Computed values

r2SCAN run on Rh3Al (I4/mmm) finished: width of the hyperbolic frequency range = 0.00 eV, average imaginary part of the interband relative permittivity (800–2500 nm) = 61
r2SCAN run on monoclinic CaRhAl11 (C2/m) finished: width of the hyperbolic frequency range = 0.00 eV, average imaginary part of the interband relative permittivity (800–2500 nm) = 74
r2SCAN run on tetragonal TiNb2 (I4/mmm) finished: width of the hyperbolic frequency range = 0.00 eV, average imaginary part of the interband relative permittivity (800–2500 nm) = 48
r2SCAN run on tetragonal Pd3Al2 (I4/mmm) finished: width of the hyperbolic frequency range = 0.00 eV, average imaginary part of the interband relative permittivity (800–2500 nm) = 19
r2SCAN run on tetragonal Mg5In8Sn (I-4) finished: width of the hyperbolic frequency range = 0.00 eV, average imaginary part of the interband relative permittivity (800–2500 nm) = 98
r²SCAN+rVV10 run on rhombohedral Ca2BiS (R-3m) finished: width of the hyperbolic frequency range = 0.64 eV, average imaginary part of the interband relative permittivity (800–2500 nm) = 4.3
r2SCAN run on hexagonal ErZnTl (P63/mmc) finished: width of the hyperbolic frequency range = 0.16 eV, average imaginary part of the interband relative permittivity (800–2500 nm) = 38
r2SCAN run on tetragonal ScZrAg2 (P4mm) finished: width of the hyperbolic frequency range = 0.00 eV, average imaginary part of the interband relative permittivity (800–2500 nm) = 32
r2SCAN run on orthorhombic Au4In2SnBi (Fmmm) finished: width of the hyperbolic frequency range = 0.00 eV, average imaginary part of the interband relative permittivity (800–2500 nm) = 34
r2SCAN run on hexagonal Hf (P63/mmc) finished: width of the hyperbolic frequency range = 0.00 eV, average imaginary part of the interband relative permittivity (800–2500 nm) = 39
r2SCAN run on monoclinic La5Zn2Ga5 (C2/m) finished: width of the hyperbolic frequency range = 0.00 eV, average imaginary part of the interband relative permittivity (800–2500 nm) = 40
r2SCAN run on rhombohedral BaSr3Mg8 (R3m) finished: width of the hyperbolic frequency range = 0.00 eV, average imaginary part of the interband relative permittivity (800–2500 nm) = 39
r2SCAN run on LaPdAuSn2 (P21/m) finished: width of the hyperbolic frequency range = 0.00 eV, average imaginary part of the interband relative permittivity (800–2500 nm) = 30
r2SCAN run on tetragonal BaPt2In2 (I4/mmm) finished: width of the hyperbolic frequency range = 0.00 eV, average imaginary part of the interband relative permittivity (800–2500 nm) = 28
r2SCAN run on orthorhombic TiPd6Au5 (Cmmm) finished: width of the hyperbolic frequency range = 0.00 eV, average imaginary part of the interband relative permittivity (800–2500 nm) = 45
r2SCAN run on orthorhombic MgPd5Al2 (Pbam) finished: width of the hyperbolic frequency range = 0.00 eV, average imaginary part of the interband relative permittivity (800–2500 nm) = 53
r2SCAN run on rhombohedral Y8AuSe4S3 (R-3m) finished: width of the hyperbolic frequency range = 0.00 eV, average imaginary part of the interband relative permittivity (800–2500 nm) = 26
r2SCAN run on Zr3Zn11 (Immm) finished: width of the hyperbolic frequency range = 0.00 eV, average imaginary part of the interband relative permittivity (800–2500 nm) = 40
r2SCAN run on Sr2Ni3CuSi2 (P3m1) finished: width of the hyperbolic frequency range = 0.68 eV, average imaginary part of the interband relative permittivity (800–2500 nm) = 12
r2SCAN run on monoclinic Ni8Ga2Sb (C2/m) finished: width of the hyperbolic frequency range = 0.00 eV, average imaginary part of the interband relative permittivity (800–2500 nm) = 38
r2SCAN run on orthorhombic Mg5Rh6Te (Cmmm) finished: width of the hyperbolic frequency range = 0.00 eV, average imaginary part of the interband relative permittivity (800–2500 nm) = 29
r2SCAN run on tetragonal Ca3Mg2 (P4/mbm) finished: width of the hyperbolic frequency range = 0.00 eV, average imaginary part of the interband relative permittivity (800–2500 nm) = 27
r2SCAN run on Sr2PtAg3 (Cm) finished: width of the hyperbolic frequency range = 0.00 eV, average imaginary part of the interband relative permittivity (800–2500 nm) = 21
r2SCAN run on La2RhAu (Amm2) finished: width of the hyperbolic frequency range = 0.00 eV, average imaginary part of the interband relative permittivity (800–2500 nm) = 32